Calculated properties

At the r²SCAN level, α-Be<sub>3</sub>N<sub>2</sub> shows a vibrational Helmholtz free energy at 50 K of 118 meV atom⁻¹, a vibrational Helmholtz free energy at 100 K of 118 meV atom⁻¹, a vibrational Helmholtz free energy at 200 K of 117 meV atom⁻¹, a vibrational Helmholtz free energy at 298 K of 112 meV atom⁻¹, a vibrational Helmholtz free energy at 600 K of 73 meV atom⁻¹ and a vibrational Helmholtz free energy at 1000 K of -27 meV atom⁻¹.
At the r²SCAN level, hexagonal Cu<sub>2</sub>Th in P6/mmm shows a vibrational Helmholtz free energy at 50 K of 21 meV atom⁻¹, a vibrational Helmholtz free energy at 100 K of 14 meV atom⁻¹, a vibrational Helmholtz free energy at 200 K of -12 meV atom⁻¹, a vibrational Helmholtz free energy at 298 K of -50 meV atom⁻¹, a vibrational Helmholtz free energy at 600 K of -211 meV atom⁻¹ and a vibrational Helmholtz free energy at 1000 K of -485 meV atom⁻¹.
According to r2SCAN+rVV10, tetragonal Sn<sub>2</sub>TlCl<sub>5</sub> in I4/mcm has a vibrational Helmholtz free energy at 50 K of 18 meV atom⁻¹, a vibrational Helmholtz free energy at 100 K of 10 meV atom⁻¹, a vibrational Helmholtz free energy at 200 K of -21 meV atom⁻¹, a vibrational Helmholtz free energy at 298 K of -63 meV atom⁻¹, a vibrational Helmholtz free energy at 600 K of -237 meV atom⁻¹ and a vibrational Helmholtz free energy at 1000 K of -528 meV atom⁻¹.
According to r2SCAN+rVV10, monoclinic BeCsCl<sub>3</sub> in C2/m has a vibrational Helmholtz free energy at 50 K of 38 meV atom⁻¹, a vibrational Helmholtz free energy at 100 K of 32 meV atom⁻¹, a vibrational Helmholtz free energy at 200 K of 9 meV atom⁻¹, a vibrational Helmholtz free energy at 298 K of -24 meV atom⁻¹, a vibrational Helmholtz free energy at 600 K of -164 meV atom⁻¹ and a vibrational Helmholtz free energy at 1000 K of -409 meV atom⁻¹.
At the r2SCAN+rVV10 level, rhombohedral MgSrTe<sub>2</sub> in R-3m shows a vibrational Helmholtz free energy at 50 K of 20 meV atom⁻¹, a vibrational Helmholtz free energy at 100 K of 14 meV atom⁻¹, a vibrational Helmholtz free energy at 200 K of -13 meV atom⁻¹, a vibrational Helmholtz free energy at 298 K of -52 meV atom⁻¹, a vibrational Helmholtz free energy at 600 K of -215 meV atom⁻¹ and a vibrational Helmholtz free energy at 1000 K of -491 meV atom⁻¹.
According to r²SCAN, rhombohedral Sn<sub>2</sub>Ni<sub>2</sub>NbSc in R3m has a vibrational Helmholtz free energy at 50 K of 34 meV atom⁻¹, a vibrational Helmholtz free energy at 100 K of 32 meV atom⁻¹, a vibrational Helmholtz free energy at 200 K of 16 meV atom⁻¹, a vibrational Helmholtz free energy at 298 K of -10 meV atom⁻¹, a vibrational Helmholtz free energy at 600 K of -133 meV atom⁻¹ and a vibrational Helmholtz free energy at 1000 K of -356 meV atom⁻¹.
According to r²SCAN, orthorhombic AuP in Imma has a vibrational Helmholtz free energy at 50 K of 39 meV atom⁻¹, a vibrational Helmholtz free energy at 100 K of 33 meV atom⁻¹, a vibrational Helmholtz free energy at 200 K of 10 meV atom⁻¹, a vibrational Helmholtz free energy at 298 K of -22 meV atom⁻¹, a vibrational Helmholtz free energy at 600 K of -161 meV atom⁻¹ and a vibrational Helmholtz free energy at 1000 K of -403 meV atom⁻¹.
According to r²SCAN, monoclinic TaAlO<sub>4</sub> in P2<sub>1</sub>/c has a vibrational Helmholtz free energy at 50 K of 77 meV atom⁻¹, a vibrational Helmholtz free energy at 100 K of 76 meV atom⁻¹, a vibrational Helmholtz free energy at 200 K of 69 meV atom⁻¹, a vibrational Helmholtz free energy at 298 K of 56 meV atom⁻¹, a vibrational Helmholtz free energy at 600 K of -18 meV atom⁻¹ and a vibrational Helmholtz free energy at 1000 K of -170 meV atom⁻¹.